At the r²SCAN level, NaCl-type BaPo shows a unit-cell volume (Z = 4) of 373.4 Å³. According to r2SCAN-L, C40 VSi₂ (No. 180) has a unit cell volume of 113.1 Å³ and a number of atoms in the cell of 9.